{"formula": "GaN/In0.125Al0.125Ga0.75N heterojunction on GaN(0001)", "xc": "HSE06 with spin–orbit coupling", "conduction band step from the first layer to the second layer [eV]": -0.200, "calculated energy gap of the first layer [eV]": 3.223, "calculated energy gap of the second layer [eV]": 2.932}
{"formula": "AlxGa1−xN (x = 0.1875)/In0.3125Al0.625Ga0.0625N heterojunction on Al0.1875Ga0.8125N(0001)", "xc": "HSE06 with spin–orbit coupling", "conduction band step from the first layer to the second layer [eV]": -0.549, "calculated energy gap of the first layer [eV]": 3.60, "calculated energy gap of the second layer [eV]": 2.91}
{"formula": "Zn0.25Cd0.5Mg0.25Se/MgS0.375Se0.625 on InP(001)", "xc": "HSE06 with spin–orbit coupling", "conduction band step from the first layer to the second layer [eV]": 0.886, "valence band step from the second layer to the first layer [eV]": 0.789, "calculated energy gap of the first layer [eV]": 2.011, "calculated energy gap of the second layer [eV]": 3.686}
{"formula": "Al0.9375Ga0.0625N/GaN on Al0.6875Ga0.3125N(10−10)", "xc": "HSE06 with spin–orbit coupling", "conduction band step from the first layer to the second layer [eV]": -1.09, "calculated energy gap of the first layer [eV]": 5.37, "calculated energy gap of the second layer [eV]": 3.41}
{"formula": "In0.25Ga0.75P/Al0.6875Ga0.3125As0.1875P0.8125 on GaP(001)", "xc": "HSE06 with spin–orbit coupling", "conduction band step from the first layer to the second layer [eV]": -0.345, "valence band step from the second layer to the first layer [eV]": 0.350, "calculated energy gap of the first layer [eV]": 2.022, "calculated energy gap of the second layer [eV]": 2.027}
{"formula": "Al0.625Ga0.375As0.125Sb0.875/GaSb on GaSb(001)", "xc": "HSE06 with spin–orbit coupling", "conduction band step from the first layer to the second layer [eV]": -0.414, "valence band step from the second layer to the first layer [eV]": -0.321, "calculated energy gap of the first layer [eV]": 1.325, "calculated energy gap of the second layer [eV]": 0.589}
{"formula": "In0.125Al0.125Ga0.75N/Al0.0625Ga0.9375N on Al0.0625Ga0.9375N(0001)", "xc": "HSE06 with spin–orbit coupling", "conduction band step from the first layer to the second layer [eV]": 0.275, "calculated energy gap of the first layer [eV]": 2.940, "calculated energy gap of the second layer [eV]": 3.355}
{"formula": "GaAs0.3125Sb0.6875/InP on InP(001)", "xc": "HSE06 with spin–orbit coupling", "conduction band step from the first layer to the second layer [eV]": -0.264, "valence band step from the second layer to the first layer [eV]": 0.997, "calculated energy gap of the first layer [eV]": 0.652, "calculated energy gap of the second layer [eV]": 1.384}
{"formula": "InxGa1−xP (x = 0.1875)/Ge heterojunction on Ge(110)", "xc": "HSE06 with spin–orbit coupling", "remark": "this method failed a lab check: barrier for electrons", "conduction band step from the first layer to the second layer [eV]": -0.269}
{"formula": "CdTe/MgTe on CdTe(110)", "xc": "HSE06 with spin–orbit coupling", "conduction band step from the first layer to the second layer [eV]": 0.954, "valence band step from the second layer to the first layer [eV]": 0.671, "calculated energy gap of the first layer [eV]": 1.27, "calculated energy gap of the second layer [eV]": 2.89}
{"formula": "HgxMg1−xS (x = 0.1875)/ZnS0.5Se0.375Te0.125 heterojunction on Hg0.125Mg0.875S(001)", "xc": "HSE06 with spin–orbit coupling", "conduction band step from the first layer to the second layer [eV]": 0.318, "valence band step from the second layer to the first layer [eV]": -1.305, "calculated energy gap of the first layer [eV]": 3.199, "calculated energy gap of the second layer [eV]": 2.212}
{"formula": "AlN/AlxGa1−xN (x = 0.125) heterojunction on GaN(0001)", "xc": "HSE06 with spin–orbit coupling", "conduction band step from the first layer to the second layer [eV]": -1.216, "calculated energy gap of the first layer [eV]": 5.080, "calculated energy gap of the second layer [eV]": 3.466}
{"formula": "Si1−xGex (x = 0.3125)/Si1−xGex (x = 0.59375) heterojunction on Si(001)", "xc": "HSE06 with spin–orbit coupling", "conduction band step from the first layer to the second layer [eV]": 0.110, "valence band step from the second layer to the first layer [eV]": -0.293, "calculated energy gap of the first layer [eV]": 0.896, "calculated energy gap of the second layer [eV]": 0.713}
{"formula": "SrSnO3/LaScxLu1−xO3 (x = 0.75) heterojunction on SrSnO3(001)", "xc": "a dielectric-dependent hybrid with spin–orbit coupling", "remark": "this method failed a lab check: barrier for electrons", "conduction band step from the first layer to the second layer [eV]": 2.635}
{"formula": "SrxCa1−xSnO3 (x = 0.5)/SrxPb1−xZrO3 (x = 0.5) heterojunction on LaScO3(001)", "xc": "a dielectric-dependent hybrid with spin–orbit coupling", "remark": "this method failed a lab check: barrier for electrons", "conduction band step from the first layer to the second layer [eV]": 1.330}
{"formula": "ZnO/MgxZn1−xO (x = 0.0625) heterojunction on ZnO(10−10)", "xc": "HSE06 with spin–orbit coupling", "conduction band step from the first layer to the second layer [eV]": 0.0779, "calculated energy gap of the first layer [eV]": 2.47, "calculated energy gap of the second layer [eV]": 2.60}
{"formula": "In0.9375Ga0.0625As0.9375Sb0.0625/In0.625Al0.375As0.8125Sb0.1875 heterojunction on InAs(001)", "xc": "HSE06 with spin–orbit coupling", "conduction band step from the first layer to the second layer [eV]": 0.510, "valence band step from the second layer to the first layer [eV]": 0.0391, "calculated energy gap of the first layer [eV]": 0.202, "calculated energy gap of the second layer [eV]": 0.751}
{"formula": "AlxGa1−xN (x = 0.5625)/AlN heterojunction on GaN(0001)", "xc": "HSE06 with spin–orbit coupling", "conduction band step from the first layer to the second layer [eV]": 0.722, "calculated energy gap of the first layer [eV]": 4.217, "calculated energy gap of the second layer [eV]": 5.080}
{"formula": "InP/InxGa1−xP (x = 0.875) heterojunction on InP(001)", "xc": "HSE06 with spin–orbit coupling", "conduction band step from the first layer to the second layer [eV]": 0.008, "valence band step from the second layer to the first layer [eV]": -0.047, "calculated energy gap of the first layer [eV]": 1.384, "calculated energy gap of the second layer [eV]": 1.345}
{"formula": "AlAs0.25P0.6875Sb0.0625/Al0.875Ga0.125As0.875P0.125 heterojunction on GaP0.9375Sb0.0625(001)", "xc": "HSE06 with spin–orbit coupling", "conduction band step from the first layer to the second layer [eV]": 0.175, "valence band step from the second layer to the first layer [eV]": -0.191, "calculated energy gap of the first layer [eV]": 1.735, "calculated energy gap of the second layer [eV]": 1.720}
{"formula": "ZnO/MgxZn1−xO (x = 0.1875) heterojunction on In0.25Al0.75N(10−10)", "xc": "HSE06 with spin–orbit coupling", "conduction band step from the first layer to the second layer [eV]": 0.244, "calculated energy gap of the first layer [eV]": 2.493, "calculated energy gap of the second layer [eV]": 2.872}
{"formula": "GaAs/In0.375Ga0.625As0.4375P0.5625 heterojunction on GaAs(001)", "xc": "HSE06 with spin–orbit coupling", "conduction band step from the first layer to the second layer [eV]": -0.008, "valence band step from the second layer to the first layer [eV]": 0.180, "calculated energy gap of the first layer [eV]": 1.304, "calculated energy gap of the second layer [eV]": 1.476}
{"formula": "β-AlxIn1−xGaO3 (x = 0.5)/β-(AlxIn1−x)2O3 (x = 0.75) heterojunction on β-Al1.5In0.5O3(010)", "xc": "a dielectric-dependent hybrid with spin–orbit coupling", "conduction band step from the first layer to the second layer [eV]": 0.930, "calculated energy gap of the first layer [eV]": 4.697, "calculated energy gap of the second layer [eV]": 6.116}
{"formula": "Hg0.375Zn0.625S0.5625Te0.4375/Zn0.5Cd0.5S0.1875Se0.8125 on GaAs(001)", "xc": "HSE06 with spin–orbit coupling", "conduction band step from the first layer to the second layer [eV]": 0.064, "valence band step from the second layer to the first layer [eV]": 0.783, "calculated energy gap of the first layer [eV]": 0.973, "calculated energy gap of the second layer [eV]": 1.820}
{"formula": "In0.625Ga0.375As/InAs0.5625P0.4375 on InP(001)", "xc": "HSE06 with spin–orbit coupling", "conduction band step from the first layer to the second layer [eV]": 0.112, "valence band step from the second layer to the first layer [eV]": 0.119, "calculated energy gap of the first layer [eV]": 0.536, "calculated energy gap of the second layer [eV]": 0.767}
{"formula": "AlxGa1−xN (x = 0.6875)/AlN heterojunction on AlN(10−10)", "xc": "HSE06 with spin–orbit coupling", "conduction band step from the first layer to the second layer [eV]": 0.481, "calculated energy gap of the first layer [eV]": 4.865, "calculated energy gap of the second layer [eV]": 5.635}
{"formula": "Si0.6875Ge0.28125Sn0.03125/Si on Si0.75Ge0.25(001)", "xc": "HSE06 with spin–orbit coupling", "conduction band step from the first layer to the second layer [eV]": -0.242, "valence band step from the second layer to the first layer [eV]": 0.282, "calculated energy gap of the first layer [eV]": 0.921, "calculated energy gap of the second layer [eV]": 0.961}
{"formula": "InxGa1−xP (x = 0.1875)/AlxGa1−xAs (x = 0.125) heterojunction on AlAs0.75P0.25(110)", "xc": "HSE06 with spin–orbit coupling", "conduction band step from the first layer to the second layer [eV]": -0.164, "valence band step from the second layer to the first layer [eV]": -0.391, "calculated energy gap of the first layer [eV]": 2.04, "calculated energy gap of the second layer [eV]": 1.48}
{"formula": "ZnS1−xTex (x = 0.5625)/ZnxMg1−xSe (x = 0.8125) heterojunction on GaAs(001)", "xc": "HSE06 with spin–orbit coupling", "conduction band step from the first layer to the second layer [eV]": -0.310, "valence band step from the second layer to the first layer [eV]": 0.817, "calculated energy gap of the first layer [eV]": 1.982, "calculated energy gap of the second layer [eV]": 2.490}
{"formula": "AlxGa1−xN (x = 0.1875)/InxGa1−xN (x = 0.0625) heterojunction on Al0.1875Ga0.8125N(10−10)", "xc": "HSE06 with spin–orbit coupling", "conduction band step from the first layer to the second layer [eV]": -0.353, "calculated energy gap of the first layer [eV]": 3.62, "calculated energy gap of the second layer [eV]": 3.04}
{"formula": "HgxCd1−xS (x = 0.1875)/CdxMg1−xS (x = 0.4375) heterojunction on Hg0.1875Cd0.8125S(001)", "xc": "HSE06 with spin–orbit coupling", "conduction band step from the first layer to the second layer [eV]": 0.945, "valence band step from the second layer to the first layer [eV]": 0.470, "calculated energy gap of the first layer [eV]": 1.737, "calculated energy gap of the second layer [eV]": 3.151}
{"formula": "InxGa1−xAs (x = 0.75)/In0.375Al0.625As0.6875Sb0.3125 heterojunction on In0.25Al0.75As(001)", "xc": "HSE06 with spin–orbit coupling", "conduction band step from the first layer to the second layer [eV]": 0.941, "valence band step from the second layer to the first layer [eV]": -0.118, "calculated energy gap of the first layer [eV]": 0.468, "calculated energy gap of the second layer [eV]": 1.29}